Calculated properties

Task: estimate the rVV10 result for Hf₃AuN (space group Pm-3m, No. 221) (+1% equibiaxial strain in (110)).
Answer: D(E) averaged from about 0.2 eV below to about 0.2 eV above E<sub>F</sub> 0.574 states/eV per atom, E(ε) − E(0) 2.986 meV per atom and average in-plane stress (tensile positive) 2.718 GPa